{"compound": "RbK2MnCl6", "space_group": "P21/c, no. 14", "method": "r²SCAN+U+rVV10", "VBM offset between the two spin channels [eV]": 0.52, "fully spin-polarised energy range at the bottom of the conduction band [eV]": 2.65}
{"compound": "CsCoRuF6", "space_group": "P-1, no. 2", "method": "r²SCAN+U", "VBM offset between the two spin channels [eV]": 0.36, "fully spin-polarised energy range at the bottom of the conduction band [eV]": 0.93}
{"compound": "Li2CrTiO4", "space_group": "Pnma, no. 62", "method": "r²SCAN+U", "VBM offset between the two spin channels [eV]": 1.57, "fully spin-polarised energy range at the bottom of the conduction band [eV]": 0.55}
{"compound": "KLiRuF6", "space_group": "P312", "method": "r²SCAN", "VBM offset between the two spin channels [eV]": 0.75, "fully spin-polarised energy range at the bottom of the conduction band [eV]": 1.80}
{"compound": "Ra2YbTaO6", "space_group": "Fm-3m, no. 225", "method": "r²SCAN", "VBM offset between the two spin channels [eV]": 0.32, "fully spin-polarised energy range at the bottom of the conduction band [eV]": 2.88}
{"compound": "Ba2Mn(HPO4)2(H2PO4)2", "space_group": "P21/c", "method": "r²SCAN+U", "VBM offset between the two spin channels [eV]": 1.31, "fully spin-polarised energy range at the bottom of the conduction band [eV]": 0.17}
{"compound": "gillespite II (BaFeSi4O10)", "method": "r²SCAN+U", "VBM offset between the two spin channels [eV]": 0.52, "fully spin-polarised energy range at the bottom of the conduction band [eV]": 0.19}
{"compound": "Ba3Cr2SbO9", "space_group": "Ama2", "method": "r²SCAN+U", "VBM offset between the two spin channels [eV]": 0.83, "fully spin-polarised energy range at the bottom of the conduction band [eV]": 2.77}
{"compound": "InTiF4", "space_group": "C2/c, no. 15", "method": "r²SCAN+U", "VBM offset between the two spin channels [eV]": 0.78, "fully spin-polarised energy range at the bottom of the conduction band [eV]": 0.52}
{"compound": "K3La2PuS6", "space_group": "C2/m", "method": "r²SCAN+rVV10", "VBM offset between the two spin channels [eV]": 1.51, "fully spin-polarised energy range at the bottom of the conduction band [eV]": 0.55}
{"compound": "Mn2O3F", "space_group": "Imma, no. 74", "method": "r²SCAN+U", "VBM offset between the two spin channels [eV]": 0.37, "fully spin-polarised energy range at the bottom of the conduction band [eV]": 1.86}